First-principles data

| Crystal | Symmetry | System | Method | Remark | Result | observed |
|---|---|---|---|---|---|---|
| FeSi-type RuSi (100) surface | P213 | terminated by Ru over Si, from the bulk band edges | HSE06 | - | surface electron affinity 3.95 eV | - |
| AgPtAuO2 | P2/m | - | r2SCAN | - | density 11.00 g/cm³; energy above competing phases 201 meV/atom; cohesive energy 3.74 eV/atom; states at Fermi level 0.10 per eV per atom | - |
| hexagonal BN | - | 2D sheet, thickness of 5 layers | r2SCAN+rVV10 | - | cleavage energy 0.41 J/m2 | - |
| Y2Ru2Sn | Immm | - | r2SCAN | - | electrons per atom (filled shells, Sn 5p) 2.8; band centre from the Fermi level (filled shells, Sn 5p) -3.06 eV | - |
| Ti9In2Ga | P4/mmm | - | r2SCAN | - | wavelength (dip in reflectance) 480 nm; reflectance (dip in reflectance) 47 % | - |
| C12H16N2O | P-1 | - | r2SCAN+rVV10 | - | energy above hull 179 meV/atom; cohesive energy 4.70 eV/atom; density 1.27 g/cm³ | - |
| W2NiAl3 | R-3m | -4.5% uniaxial strain along [0001] | PBEsol | - | volume 13.2 Å³/atom | - |
| CaGeP | P4/nmm | - | r2SCAN | - | states at the Fermi level 0.25 per eV per atom | - |
| SrCu2P | I-4m2 | - | SCAN+rVV10 | - | density of states within about 0.2 eV of the Fermi level 0.458 states/eV per atom; mean Fermi velocity 4.054 10⁵ m/s | - |
| CuMn5(PO4)6 | P1 | - | r2SCAN+U | - | field gradient Vzz (Cu) 29.0 ×10²¹ V/m²; field gradient's asymmetry (Cu) 0.07; quadrupole coupling size (Cu) 154 MHz; highest NQR line (Cu) 77.2 MHz | - |
| Sc2Pd2Bi | P4/mbm | - | r2SCAN | - | permittivity at 633 nm (ε1) -0.89; permittivity at 633 nm (ε2) 23 | - |
| La | Im-3m | - | r2SCAN | - | electrons per atom (filled shells, La 5d) 2.3; band centre from the Fermi level (filled shells, La 5d) -0.85 eV; electrons per atom (filled shells, La 4f) 0.1; band centre from the Fermi level (filled shells, La 4f) -0.53 eV | - |
| Sc4CNS2 | P2/m | face: (1 0 -1) | r2SCAN+rVV10 | - | surface energy of the lowest termination of (10−1) 1.20 J/m²; work function of the lowest termination of (10−1) 2.65 eV | - |
| Ni4RuAl5 | P4/mmm | - | r2SCAN | - | mean Bader basin volume (Ni) 17.6 Å³; mean Bader basin volume (Ru) 22.0 Å³; mean Bader basin volume (Al) 5.7 Å³ | - |
| WSi2(110)/ZrS2 monolayer | - | - | r2SCAN+rVV10 with HSE06 band edges | this method failed a lab check: a barrier's change between two contacts, against spectra | electron barrier 0.378 eV; hole barrier 1.61 eV | - |
| K3FeO2 | P41212 | - | r2SCAN | without LO-TO splitting | highest zone-center phonon frequency 707 cm-1 | - |
| Ce2Co2SnGeH2 | P4mm | - | PBEsol | - | formation energy -0.55 eV/atom | - |
| Ba2Ca(BO3)2 | R-3m | - | r2SCAN | - | mean electron effective mass 0.56 m_e | - |
| ThSe2 | P4/nmm | - | PBEsol | - | density 8.572 g/cm³; mean distance to the nearest neighbour 2.923 Å; lattice constant a 4.457 Å; lattice constant c 7.606 Å; mean distance from the Th site to its 9 nearest neighbours 3.079 Å | ThSe2 (orthorhombic, Pnma): density = 8.5 g/cm³ (298 K) |
| Mg2CoTa2O8 | C2/c | at a temperature of 300 K | r2SCAN+U | - | lattice thermal conductivity 5.0 W/(m K); isotopically pure lattice thermal conductivity 5.0 W/(m K); lattice thermal conductivity in 100 nm grains 3.5 W/(m K); lattice thermal diffusivity 1.8 mm²/s; isochoric heat capacity 2.79 MJ/(m³ K); heat capacity weighted anharmonic linewidth percent of frequency 1.7 | - |
| Ba2NiO2F2 | I4/mmm | - | SevenNet-l3i5 (machine-learned potential) | - | lowest optical phonon at the zone centre (negative if imaginary) 83.83 cm⁻¹ | - |
| Bi3GaS6 | Cmc21 | antisite bismuth on the gallium sublattice (Bi_Ga) | r2SCAN+rVV10 with HSE06 band edges | further charges may be stable | transition level above valence band (+2/+1) 0.59 eV; transition level below conduction band (+2/+1) 1.55 eV; transition level above valence band (+1/0) 0.65 eV; transition level below conduction band (+1/0) 1.49 eV | - |
| Ca3Rh2In2 | Pbcm | - | r2SCAN | - | nearest neighbours (Rh–In) 2.67 Å; nearest neighbours (Ca–Rh) 2.94 Å; nearest neighbours (Ca–In) 3.14 Å | - |
| Mg6RhIn | R-3m | - | r2SCAN | - | resistivity times mean free path along worst axis 16.5 ×10⁻¹⁶ Ω m² | - |
| NiIr3O6 (11-1) surface | P2/m | terminated by O over 2 O | r2SCAN | - | tensile surface stress averaged over directions 1.8 N/m | - |
| VWIr6 | P-6m2 | - | r2SCAN | - | absorption of a small sphere in water (400 to 700 nm) 5.9 μm²/μm³; absorption of a small sphere in water (700 to 1350 nm) 2.7 μm²/μm³ | - |
| AuAlS2 | Pccm | - | r2SCAN+rVV10 | - | formation energy -0.78 eV/atom | - |
| K3RbBeP2 | R3m | - | PBEsol | doubtful | mean electronic relative permittivity 4.458; long-wavelength refractive index (mean over directions) 2.111 | - |
| VCdI4 | - | neutral cadmium-site vacancy (v_Cd) in a sheet, 36-atom simulation cell | HSE06 | doubtful | computed widest gap near the Fermi level 0.831 eV; computed gap between filled and empty levels 0.831 eV | - |
| Ba2AuScO6 | R-3m | - | r2SCAN | - | electrons per atom (filled shells, Ba 5p) 5.9; band centre from the valence band top (filled shells, Ba 5p) -10.59 eV; electrons per atom (filled shells, Au 5d) 8.1; band centre from the valence band top (filled shells, Au 5d) -5.49 eV; electrons per atom (filled shells, Sc 3d) 1.3; band centre from the valence band top (filled shells, Sc 3d) -2.43 eV | - |
| CaPa2MoO8 | Cmmm | - | r2SCAN | has imaginary modes | most imaginary phonon frequency -37 cm-1; highest phonon frequency 733 cm-1 | - |
| glassy Ag23Se77 | - | - | r2SCAN+rVV10 | a learned potential made the glass | density 5.568 g/cm³; Young's modulus 24.870 GPa; mean coordination 3.283; mean bond length 2.580 Å; formation energy 0.055 eV/atom | - |